| Crystal | Symmetry | Theory | Result | measured |
|---|---|---|---|---|
| tetragonal CrMn6GaN2 | P4/mmm, No. 123 | r2SCAN+SOC | magnetic anisotropy constant -0.36 MJ/m³; magnetic anisotropy energy -0.040 meV per magnetic atom; spin magnetisation 0.95 T | - |
| ZrTi5Co6 | Cmmm | r2SCAN+SOC | magnetic anisotropy constant 0.017 MJ/m³; magnetic anisotropy energy 0.0029 meV per magnetic atom; magnetic anisotropy field 0.11 T; magnetic hardness parameter 0.38; bound on the energy product 23 kJ/m³; spin magnetisation 0.38 T | - |
| RbPbCrF6 | P3 | r2SCAN+SOC | magnetic anisotropy constant 0.046 MJ/m³; magnetic anisotropy energy 0.040 meV per magnetic atom; spin magnetisation 0.25 T | - |
| tetragonal Fe3Co4Rh | P4/mmm, No. 123 | r2SCAN+SOC | magnetic anisotropy constant 0.29 MJ/m³; magnetic anisotropy energy 0.025 meV per magnetic atom; magnetic anisotropy field 0.34 T; magnetic hardness parameter 0.28; bound on the energy product 492 kJ/m³; spin magnetisation 2.14 T | - |
| rhombohedral TiSiTe3 | R-3, No. 148 | r2SCAN+SOC | magnetic anisotropy constant 0.061 MJ/m³; magnetic anisotropy energy 0.054 meV per magnetic atom | - |
| MgMn3C | P4mm | r2SCAN+SOC | magnetic anisotropy constant -1.18 MJ/m³; magnetic anisotropy energy -0.16 meV per magnetic atom | - |
| orthorhombic Hf2MnCo6 | Fmmm, No. 69 | r2SCAN+SOC | magnetic anisotropy constant 1.25 MJ/m³; magnetic anisotropy energy 0.13 meV per magnetic atom; magnetic anisotropy field 2.8 T; magnetic hardness parameter 1.13; bound on the energy product 245 kJ/m³; spin magnetisation 1.11 T | - |
| orthorhombic MnZnGa | Cmcm, No. 63 | r2SCAN+SOC | magnetic anisotropy constant 0.48 MJ/m³; magnetic anisotropy energy 0.13 meV per magnetic atom | - |
| CsMn2P2 | I4/mmm | r2SCAN+SOC | magnetic anisotropy constant 0.42 MJ/m³; magnetic anisotropy energy 0.16 meV per magnetic atom | - |
| tetragonal Sc2CoRh | P4/mmm, No. 123 | r2SCAN+SOC | magnetic anisotropy constant 0.82 MJ/m³; magnetic anisotropy energy 0.33 meV per magnetic atom | - |
| cubic NbCoRuIn | F-43m, No. 216 | r2SCAN+SOC | magnetic anisotropy constant -0.20 MJ/m³; magnetic anisotropy energy -0.076 meV per magnetic atom | - |
| orthorhombic BaCoGa2 | Cmcm, No. 63 | r2SCAN+SOC | magnetic anisotropy constant 0.19 MJ/m³; magnetic anisotropy energy 0.11 meV per magnetic atom | - |
| tetragonal CoPd6Ag | P4/mmm, No. 123 | r2SCAN+SOC | magnetic anisotropy constant 0.30 MJ/m³; magnetic anisotropy energy 0.22 meV per magnetic atom | - |
| orthorhombic Ni3Pt | Pnma, No. 62 | r2SCAN+SOC | magnetic anisotropy constant 2.26 MJ/m³; magnetic anisotropy energy 0.23 meV per magnetic atom; magnetic anisotropy field 8.7 T; magnetic hardness parameter 2.59; bound on the energy product 84 kJ/m³; spin magnetisation 0.65 T | Ni0.75Pt0.25 (alloy): saturation moment per atom 0.44 μB |
| monoclinic Mn2AsPO7 | Cm, No. 8 | r2SCAN+SOC | magnetic anisotropy constant 0.12 MJ/m³; magnetic anisotropy energy 0.050 meV per magnetic atom | - |
| rhombohedral Co2FePdSe6 | R3, No. 146 | r2SCAN+SOC | magnetic anisotropy constant 0.53 MJ/m³; magnetic anisotropy energy 0.20 meV per magnetic atom; magnetic anisotropy field 6.4 T; magnetic hardness parameter 3.89; bound on the energy product 9 kJ/m³; spin magnetisation 0.21 T | - |
| tetragonal VPd9In2 | P4/mmm, No. 123 | r2SCAN+SOC | magnetic anisotropy constant -0.15 MJ/m³; magnetic anisotropy energy -0.17 meV per magnetic atom | - |
| cubic Co3CrS4 | P-43m, No. 215 | r2SCAN+SOC | magnetic anisotropy constant 0.036 MJ/m³; magnetic anisotropy energy 0.0081 meV per magnetic atom | - |
| monoclinic TiCr | P21/m, No. 11 | r2SCAN+SOC | magnetic anisotropy constant 0.074 MJ/m³; magnetic anisotropy energy 0.014 meV per magnetic atom | - |